Calculated properties

1. tetragonal CrCo4Ga3 [P4/mmm, tetragonal]: HSE (remark: other calculations of this phase find no net moment) net magnetic moment 5.67 μB/formula unit
2. MnNiGa [P63/mmc]: r²SCAN net magnetic moment 3.98 μB/formula unit
3. orthorhombic BiInO4 [Cmmm, orthorhombic]: HSE net magnetic moment 0.00 μB/formula unit
4. rhombohedral Ca3MnVO6 [R-3c, rhombohedral]: r²SCAN (remark: another spin order may be lower) net magnetic moment 4.00 μB/formula unit
5. cubic Cu6InO8 [Fm-3m, cubic]: r2SCAN+U (remark: the magnetic order is undecided) net magnetic moment 1.00 μB/formula unit
6. rhombohedral KTiO2 [R-3m, rhombohedral]: GGA-PBEsol net magnetic moment 0.00 μB/formula unit
7. tetragonal ScNbMn2 [P4/mmm, tetragonal]: GGA-PBEsol (remark: another spin order may be lower) net magnetic moment 1.4 μB/formula unit
8. monoclinic Te2O5 [P2_1, monoclinic]: r²SCAN net magnetic moment 0.00 μB/formula unit
9. tetragonal SrRuNO2 [P4/mmm, tetragonal]: GGA-PBE (remark: another spin order may be lower) net magnetic moment 0.64 μB/formula unit
10. triclinic BaV6O16 [P-1, triclinic]: r2SCAN+U net magnetic moment 0.00 μB/formula unit
11. tetragonal NbCo2Ga [I4/mmm, tetragonal]: DFT-LDA (remark: another spin order may be lower) net magnetic moment 1.82 μB/formula unit
12. hexagonal Sc3MnAl3Si2 [P-62m, hexagonal]: DFT-LDA (remark: not the ground state) net magnetic moment 1.26 μB/formula unit
13. tetragonal UAl3 [I4/mmm, tetragonal]: r²SCAN net magnetic moment 0.00 μB/formula unit
14. La5LuF18 [P1]: GGA-PBEsol net magnetic moment 0.00 μB/formula unit
15. trigonal Al3SiCN3 [P3m1, trigonal]: r²SCAN net magnetic moment 0.00 μB/formula unit
16. orthorhombic EuPtAl2 [Cmcm, orthorhombic]: HSEsol (remark: other calculations of this phase find no net moment) net magnetic moment 7.26 μB/formula unit
17. monoclinic Fe3O4 [C2/c, monoclinic]: r2SCAN+U net magnetic moment 6.00 μB/formula unit
18. Ca2SbN3 [C2/m]: r²SCAN net magnetic moment 0.00 μB/formula unit
19. rhombohedral NaInSeS [R3m, rhombohedral]: r²SCAN net magnetic moment 0.00 μB/formula unit
20. monoclinic Fe3CoNi8 [P2/m, monoclinic]: r²SCAN (remark: another spin order may be lower) net magnetic moment 16.28 μB/formula unit
21. monoclinic Zn16Ti7GeO32 [C2, monoclinic]: r2SCANh net magnetic moment 0.00 μB/formula unit
22. triclinic Ca12V7ReO32 [P1, triclinic]: r²SCAN (remark: the magnetic order is undecided) net magnetic moment 2.00 μB/formula unit
23. hexagonal MgVAs2 [P6_3/mmc, hexagonal]: GGA-PBE (remark: another spin order may be lower) net magnetic moment 0.82 μB/formula unit
24. Ir2ZrGa [I4/mmm]: GGA-PBE net magnetic moment 0.00 μB/formula unit